First-principles data

Sc4C3N (No. 221) by GGA-PBEsol -> unit cell volume (Z = 1) 96.66 Å³
Ba2TiGeO6 (No. 123) by rigid-ion Morse (force field) -> unit cell volume 124.1 Å³, number of formula units Z 1
monoclinic aluminum niobate (No. 12) by r²SCAN -> unit cell volume (Z = 4) 283.4 Å³
PdAgO2 (No. 12) by r²SCAN -> unit cell volume (16 atoms) 218.0 Å³, volume per atom 13.63 Å³
TiTaGe2Si2 (No. 22) by PET-OMat-S (machine-learned potential) -> unit cell volume (Z = 4) 368.4 Å³
Th2Ta2ON4S2 (No. 139) by r²SCAN -> unit cell volume (Z = 2) 371.8 Å³
Ti4AgCu3 (No. 38) by GGA-PBEsol -> unit cell volume 231.6 Å³, number of formula units Z 2
(SCl2)(POCl3) (No. 11) by r2SCAN+D4 -> unit cell volume (Z = 2) 424.2 Å³
KAl2SbO6 (No. 12) by r²SCAN -> unit cell volume 286.8 Å³, number of formula units Z 2, volume per atom 14.34 Å³
KAg2MnCl6 (No. 1) by r2SCAN+U+rVV10 -> unit cell volume (Z = 1) 243.6 Å³
V5Mo (C2/m) by r2SCAN+rVV10 -> unit cell volume (Z = 2) 162.3 Å³
CaMgSbCl (No. 166) by r2SCAN+D3(BJ) -> unit cell volume (hexagonal axes, Z = 6) 641.2 Å³, volume per atom 26.71 Å³